First-principles data

GeW₂O₇ in P1̄, triclinic was studied in r2SCAN+U+rVV10, where its conventional cell volume equals 431.2 Å³ and its number of formula units Z equals 4. Within PBEsol, Cs₃WO₃F₃ in R3, rhombohedral is found to have a conventional cell volume (hexagonal axes, 30 atoms) of 635.5 Å³ and a volume per atom of 21.18 Å³. Within HSE06+D3, AgCuI₂ in I4̄2d, tetragonal is found to have a unit cell volume of 477.6 Å³ and a number of formula units Z of 4. Mn₃CoNi₄ in I4/mmm, tetragonal was studied in SevenNet-0 (machine-learned potential) (remark: doubtful: it relaxed to a cell whose proportions differ from the given one's by over 8%), where its unit cell volume equals 189.2 Å³ and its number of formula units Z equals 2. Within r2SCAN+rVV10, LiVMoO6 in Cm is found to have a cell volume of 205.0 Å³, a number of formula units Z of 2 and a volume per atom of 11.39 Å³. Within r2SCAN+rVV10, AuSeO₃ in P1̄, triclinic is found to have a cell volume of 152.2 Å³ and a number of formula units Z of 2. Within HSE06, Hf₃NbCN₃ in Pm3̄m, cubic is found to have a unit cell volume of 92.16 Å³ and a number of formula units Z of 1. Na₂AgF₃ in Immm, orthorhombic was studied in vdW-DF3-opt1, where its volume of the conventional unit cell (12 atoms) equals 158.4 Å³. Within r2SCAN+rVV10, Ba₂Au₃Bi₅ in Ibam, orthorhombic is found to have a conventional cell volume of 1231 Å³, a number of atoms in the cell of 40 and a volume per atom of 30.77 Å³. Sc₂Sb₂Se₃Te₃ in Cm, monoclinic was studied in PBE+D3(BJ), where its unit cell volume equals 522.0 Å³, its number of atoms in the cell equals 20 and its volume per atom equals 26.10 Å³. Mg₆Ga₅Al in Immm, orthorhombic was studied in r2SCAN, where its unit cell volume (24 atoms) equals 443.0 Å³. Mg6Zn2TeSe2S5 in P-4m2 was studied in r2SCAN, where its volume of the conventional unit cell equals 381.4 Å³, its number of formula units Z equals 1 and its volume per atom equals 23.84 Å³. Within PET-OMAD-S (machine-learned potential), B2 MgY in Pm3̄m, cubic is found to have a volume of the conventional unit cell of 53.06 Å³, a number of formula units Z of 1 and a volume per atom of 26.53 Å³. Within LDA, AgBiO₂ in C2/m, monoclinic is found to have a volume of the conventional unit cell (Z = 4) of 279.8 Å³ and a volume per atom of 17.49 Å³. LaIn3 in Pm-3m was studied in rVV10, where its conventional cell volume (Z = 1) equals 112.6 Å³. Ta2Nb2Co in I4/mmm was studied in r2SCAN+rVV10, where its unit-cell volume equals 162.0 Å³ and its number of atoms in the cell equals 10. Within PET-OMat-S (machine-learned potential), MnFeNi6 in P4/mmm is found to have a unit cell volume (Z = 1) of 89.21 Å³. Sc₄IrCu₂In in C2/m, monoclinic was studied in HSE06, where its volume of the unit cell equals 295.8 Å³, its number of formula units Z equals 2 and its volume per atom equals 18.49 Å³. BeMgGe₂As₄ in I4̄2m, tetragonal was studied in PET-OMat-S (machine-learned potential), where its cell volume equals 365.4 Å³ and its number of formula units Z equals 2. Within PBEsol, BSi₂As in I4̄2d, tetragonal is found to have a cell volume of 258.9 Å³ and a number of atoms in the cell of 16. Be₂Sn₂P₃Bi in C2, monoclinic was studied in PET-OMAD-S (machine-learned potential), where its volume of the conventional unit cell (Z = 2) equals 346.4 Å³ and its volume per atom equals 21.65 Å³. Within HSEsol, Ni₅ZnSe in P4/mmm, tetragonal is found to have a unit-cell volume (Z = 1) of 81.15 Å³. Within r2SCAN+D3(BJ), krypton in Fm3̄m, cubic is found to have a volume of the conventional unit cell (4 atoms) of 185.3 Å³. Sc₂PtHgSn₂ in P4̄m2, tetragonal was studied in HSE06, where its unit cell volume (Z = 1) equals 136.6 Å³ and its volume per atom equals 22.76 Å³.